DFT results

formula; symmetry; case; method; remark; result
orthorhombic BiNiB3O7; Aem2; -; r²SCAN+U; -; sizes of spin moments (with spin-orbit coupling, Ni) 1.68 μB
rhombohedral BiSiSe3; R-3; -; r²SCAN+rVV10; -; "calculated least direct gap 1.04 eV; calculated band gap with spin-orbit coupling 0.52 eV"
Hf2WGa3; R-3m; on the lattice of Hf2WAl3; r2SCAN; without LO-TO splitting; highest zone-center phonon frequency 309 cm-1
orthorhombic Zn2TaN3(100) surface; Cmc2_1; 4.9 Å film; HSE06; -; "mean distance to the nearest neighbour 1.917 Å; distance between the film's outermost nuclei 3.093 Å; shortest distance between two atoms 1.894 Å"
tetragonal CoAu8(100) surface; I4/mmm; 8.7 Å film; PBEsol+DMFT; not the ground state; "largest lasting moment of a d shell in the paramagnet 1.891 μB; largest instantaneous moment of a d shell 1.966 μB"
triclinic C24H28B2CaN16O2; P-1; -; r²SCAN+rVV10; -; "shear modulus 6.3 GPa; Young's modulus 16.4 GPa; Poisson ratio 0.31; density 1.43 g/cm³; hydrostatic bulk modulus 12.9 GPa; universal anisotropy index 2.7"
tetragonal K4Zn3F10; I4/mmm; -; HSE06; -; calculated band gap 6.6 eV
tetragonal Tl4SbPBi2; I-4; on the lattice of In4SbPBi2; r2SCAN; -; "mean distance to the nearest neighbour 2.704 Å; mean distance from the Tl site to its 4 nearest neighbours 2.813 Å"
triclinic C20H16Br2CuN8O8; P-1; -; HSE06; -; sizes of the largest moments within atomic spheres (Cu) 0.74 μB
monoclinic CsSbCl6; C2/c; -; r²SCAN+rVV10; -; "hole mass (at 17° from [101]) 3.8 m_e; hole mass (along b) 11 m_e; hole mass (at 17° from [10−1]) 12 m_e"
monoclinic In2Hf3Se6; C2/m; -; r²SCAN+rVV10; -; "plasma frequency 2.94 eV; rms Fermi velocity 4.96 ×10⁵ m/s; resistivity times mean free path 28.5 ×10⁻¹⁶ Ω m²; lowest plasma frequency 1.00 eV; highest plasma frequency 3.53 eV; resistivity times mean free path along best axis 19.8 ×10⁻¹⁶ Ω m²"
hexagonal LiBaAs; P-6m2; -; r²SCAN+rVV10; -; formation energy -1.1 eV/atom
MgIn2Se4; I422; -; WC; -; volume 25 Å³/atom
monoclinic Na2MgIrO4; P2/m; -; r2SCAN; -; cohesive energy with spin-orbit coupling 4.49 eV/atom
orthorhombic TaAu; Cmcm; -; EAM (force field); -; lowest optical phonon at the zone centre (negative if imaginary) -35.17 cm⁻¹
tetragonal LuRh2Ni; P4/mmm; on the lattice of LuPt2Ni; PBEsol; -; "mean distance to the nearest neighbour 2.792 Å; mean distance from the Rh site to its 12 nearest neighbours 2.793 Å"
Zr6CP2; C2/m; -; r2SCAN; -; "reflectance (450 nm) 48 %; reflectance (550 nm) 48 %; reflectance (633 nm) 50 %; reflectance (650 nm) 50 %"
trigonal Ba2YCr2F11; P3_2; -; r²SCAN+U; -; "gap slope with pressure -3.5 meV/GPa; calculated gap slope with log volume 0.22 eV; calculated least direct gap slope with log volume 0.21 eV; log moment slope with log volume 0.01; hydrostatic bulk modulus 61.8 GPa"
FePt; Pmma; -; r2SCAN; -; "interband ε2 (0.5 eV) 26; interband ε2 (0.75 eV) 21; interband ε2 (1 eV) 20; interband ε2 (1.25 eV) 20; interband ε2 (1.5 eV) 24; interband ε2 (2 eV) 28"
chalcopyrite CdSiP2; -; carriers: holes; PBEsol, with HSE06's band energies; -; "acoustic phonons' share of the holes' resistance, to the nearest 5% 10 %; holes' density-of-states mass on HSE06's bands 0.43 mₑ"
MgHfN2; I41/amd; (001) surface, ending in N over MgHf; r2SCAN; -; "filled surface states above valence top 0.20 eV; tensile surface stress averaged over directions 3.7 N/m"
rhombohedral Na4GaVO4; R-3m; wavelength: 633, thickness: 10; r²SCAN+U, for the best-conducting or the mean polarisation; -; "energy of the lowest plasmon for the best-conducting or the mean polarisation 2.50 eV; photon energy at which transitions between bands give an ε2 of 1 for the best-conducting or the mean polarisation 1.53 eV"
cubic Au3TlTiS4; P-43m; -; PBEsol; -; formation energy -0.4 eV/atom
trigonal SrMgCu2Ge2; P-3m1; -; r2SCAN; -; "nearest neighbours (Cu–Ge) 2.47 Å; nearest neighbours (Mg–Cu) 2.73 Å; nearest neighbours (Sr–Ge) 3.24 Å"